DFT results

With r²SCAN, we obtain for tetragonal BaAg6As2 (P4/mmm) (remark: metallic, and in good metals electrons carry most of the heat) a bulk modulus divided by modulus of rigidity of 2.99, a longitudinal sound velocity of 3.30 km s⁻¹, a shear sound velocity of 1.59 km s⁻¹, an average speed of sound of 1.78 km s⁻¹, a Debye characteristic temperature of 192 K and a minimum phonon thermal conductivity of 0.47 W/(m K).

With r²SCAN, we obtain for La2RhCu (P21/m) (remark: metallic, and in good metals electrons carry most of the heat) a bulk modulus divided by modulus of rigidity of 5.27, a longitudinal sound velocity of 3.20 km s⁻¹, a shear sound velocity of 1.25 km s⁻¹, an average speed of sound of 1.41 km s⁻¹, a Debye characteristic temperature of 145 K and a minimum phonon thermal conductivity of 0.38 W/(m K).

With r²SCAN, we obtain for monoclinic Hf5ZrN6 (C2/m) (remark: metallic, and in good metals electrons carry most of the heat) a bulk modulus divided by modulus of rigidity of 1.69, a longitudinal sound velocity of 6.27 km s⁻¹, a shear sound velocity of 3.61 km s⁻¹, an average speed of sound of 4.01 km s⁻¹, a Debye characteristic temperature of 526 K and a minimum phonon thermal conductivity of 1.5 W/(m K).

Calculations on rhombohedral MgMnAu4Al2 (R-3m) with r²SCAN (remark: metallic, and in good metals electrons carry most of the heat) yield a bulk modulus divided by modulus of rigidity of 3.72, a longitudinal sound velocity of 3.79 km s⁻¹, a shear sound velocity of 1.69 km s⁻¹, an average speed of sound of 1.90 km s⁻¹, a Debye characteristic temperature of 223 K and a minimum phonon thermal conductivity of 0.62 W/(m K).

Calculations on tetragonal Ru2IrGa3 (P4/mmm) with r²SCAN (remark: metallic, and in good metals electrons carry most of the heat) yield a bulk modulus divided by modulus of rigidity of 2.24, a longitudinal sound velocity of 5.52 km s⁻¹, a shear sound velocity of 2.92 km s⁻¹, an average speed of sound of 3.26 km s⁻¹, a Debye characteristic temperature of 408 K and a minimum phonon thermal conductivity of 1.1 W/(m K).

With r2SCAN+rVV10, we obtain for monoclinic C10H4O2S2 (P21/c) a bulk modulus divided by modulus of rigidity of 2.36, a longitudinal sound velocity of 3.73 km s⁻¹, a shear sound velocity of 1.94 km s⁻¹, an average speed of sound of 2.17 km s⁻¹, a Debye characteristic temperature of 287 K and a minimum phonon thermal conductivity of 0.84 W/(m K).

With r2SCAN+rVV10, we obtain for trigonal SbP2O6F2 (P-3) a bulk modulus divided by modulus of rigidity of 1.31, a longitudinal sound velocity of 3.92 km s⁻¹, a shear sound velocity of 2.41 km s⁻¹, an average speed of sound of 2.66 km s⁻¹, a Debye characteristic temperature of 331 K and a minimum phonon thermal conductivity of 0.85 W/(m K).

Calculations on orthorhombic Mn2SiB2 (Cmmm) with r²SCAN (remark: metallic, and in good metals electrons carry most of the heat) yield a bulk modulus divided by modulus of rigidity of 1.37, a longitudinal sound velocity of 7.71 km s⁻¹, a shear sound velocity of 4.69 km s⁻¹, an average speed of sound of 5.18 km s⁻¹, a Debye characteristic temperature of 739 K and a minimum phonon thermal conductivity of 2.2 W/(m K).

Calculations on hexagonal BaPd4In6 (P-6m2) with r²SCAN (remark: metallic, and in good metals electrons carry most of the heat) yield a bulk modulus divided by modulus of rigidity of 2.60, a longitudinal sound velocity of 3.86 km s⁻¹, a shear sound velocity of 1.94 km s⁻¹, an average speed of sound of 2.18 km s⁻¹, a Debye characteristic temperature of 233 K and a minimum phonon thermal conductivity of 0.55 W/(m K).

Calculations on FeCo3 (I4/mmm) with r²SCAN (remark: metallic, and in good metals electrons carry most of the heat) yield a bulk modulus divided by modulus of rigidity of 3.04, a longitudinal sound velocity of 5.77 km s⁻¹, a shear sound velocity of 2.76 km s⁻¹, an average speed of sound of 3.10 km s⁻¹, a Debye characteristic temperature of 415 K and a minimum phonon thermal conductivity of 1.3 W/(m K).

Calculations on orthorhombic CaMgAuIn (Amm2) with r²SCAN (remark: metallic, and in good metals electrons carry most of the heat) yield a bulk modulus divided by modulus of rigidity of 2.44, a longitudinal sound velocity of 3.61 km s⁻¹, a shear sound velocity of 1.86 km s⁻¹, an average speed of sound of 2.08 km s⁻¹, a Debye characteristic temperature of 216 K and a minimum phonon thermal conductivity of 0.50 W/(m K).

Calculations on monoclinic ordered Hf0.5Ti0.5Te2 (P2/m) with r2SCAN+rVV10 (remark: metallic, and in good metals electrons carry most of the heat) yield a bulk modulus divided by modulus of rigidity of 1.41, a longitudinal sound velocity of 2.82 km s⁻¹, a shear sound velocity of 1.70 km s⁻¹, an average speed of sound of 1.88 km s⁻¹, a Debye characteristic temperature of 182 K and a minimum phonon thermal conductivity of 0.37 W/(m K).

With r2SCAN+rVV10, we obtain for monoclinic SnN2S2 (C2/m) a bulk modulus divided by modulus of rigidity of 1.54, a longitudinal sound velocity of 3.42 km s⁻¹, a shear sound velocity of 2.02 km s⁻¹, an average speed of sound of 2.24 km s⁻¹, a Debye characteristic temperature of 238 K and a minimum phonon thermal conductivity of 0.53 W/(m K).

Calculations on rhombohedral Ti8C4N (R-3m) with r²SCAN (remark: metallic, and in good metals electrons carry most of the heat) yield a bulk modulus divided by modulus of rigidity of 1.53, a longitudinal sound velocity of 8.58 km s⁻¹, a shear sound velocity of 5.07 km s⁻¹, an average speed of sound of 5.62 km s⁻¹, a Debye characteristic temperature of 727 K and a minimum phonon thermal conductivity of 2.0 W/(m K).

Calculations on orthorhombic Ba2MgSb2 (Cmc21) with r2SCAN+rVV10 yield a bulk modulus divided by modulus of rigidity of 1.74, a longitudinal sound velocity of 3.49 km s⁻¹, a shear sound velocity of 1.99 km s⁻¹, an average speed of sound of 2.21 km s⁻¹, a Debye characteristic temperature of 195 K and a minimum phonon thermal conductivity of 0.37 W/(m K).

Calculations on antifluorite Ca2Sn with r²SCAN yield a bulk modulus divided by modulus of rigidity of 1.43, a longitudinal sound velocity of 4.57 km s⁻¹, a shear sound velocity of 2.75 km s⁻¹, an average speed of sound of 3.04 km s⁻¹, a Debye characteristic temperature of 275 K and a minimum phonon thermal conductivity of 0.52 W/(m K).